compound, space group, method, imaginary part of the interband dielectric function at 0.5 eV, imaginary part of the interband dielectric function at 0.75 eV, imaginary part of the interband dielectric function at 1 eV, imaginary part of the interband dielectric function at 1.25 eV, imaginary part of the interband dielectric function at 1.5 eV, imaginary part of the interband dielectric function at 2 eV
Sn7Au2Ba3, Cmmm, r2SCAN, 64, 55, 47, 34, 25, 17
Cu2PtSr2, Immm, r2SCAN, 49, 29, 14, 12, 14, 8.5